Calculated properties

| formula | symmetry | case | functional | remark | result |
|---|---|---|---|---|---|
| Na₃YbF₇ | Cm | - | r²SCAN | - | average net Bader charge per Na atom 0.91 e; average net Bader charge per Yb atom 2.50 e; average net Bader charge per F atom -0.75 e |
| CoPt₃O₆ | Cmmm | - | r2SCAN+U | - | vib. free energy (50 K) 73 meV/atom; vib. free energy (100 K) 72 meV/atom; vib. free energy (200 K) 64 meV/atom; vib. free energy (298 K) 49 meV/atom; vib. free energy (600 K) -32 meV/atom; vib. free energy (1000 K) -194 meV/atom |
| V5W2Mo | I4/mmm | - | r²SCAN | - | cell volume per atom 14.1 A^3/atom |
| 2H-CuAlO2 | P63/mmc | Cu on Al's site | r2SCAN with HSE06 band edges | further charges may be stable | relaxation energy E_rel (electron capture, initial charge 0) 0.35 eV; average phonon energy for electron capture in charge state 0 62 meV; lower limit of the Huang-Rhys parameter for electron capture at q = 0 5.6 |